1. monoclinic Cu2AgAl3S6 (C2): PBEsol cell volume (Z = 2) 452.5 Å³
2. trigonal Na2PtC2 (P-3m1): optB88-vdW unit cell volume (Z = 1) 92.30 Å³
3. hexagonal CaMg6Ag4 (P-6m2): r²SCAN cell volume V (11 atoms) 236.7 Å³, volume per atom 21.52 Å³
4. orthorhombic In4Te3 (Pnnm): PBEsol cell volume V (28 atoms) 870.9 Å³
5. tetragonal Ti3WFe2 (P4/mmm): r²SCAN cell volume V 83.11 Å³, number of atoms in the cell 6, volume per atom 13.85 Å³
6. K2HgGeSe4 (I-42m): MACE-MPA-0+D3(BJ) (machine-learned potential) unit-cell volume (16 atoms) 437.4 Å³
7. monoclinic Ce6Pt11In14 (C2/m): r²SCAN conventional cell volume (62 atoms) 1347 Å³
8. Cs3BAsP (Cc): HSE06 volume of the unit cell 931.7 Å³, number of formula units Z 4
9. trigonal Cs2Co2O5 (P321): r2SCAN+U volume of the unit cell (Z = 1) 214.7 Å³
10. O-form P2O5: r²SCAN cell volume V 708.4 Å³, number of atoms in the cell 56, volume per atom 12.65 Å³
11. tetragonal Cs3RbPt2Cl12 (P-4m2): r²SCAN conventional cell volume (18 atoms) 539.1 Å³
12. triclinic CuV6O15 (P1): r2SCAN+U unit-cell volume 531.5 Å³, number of formula units Z 2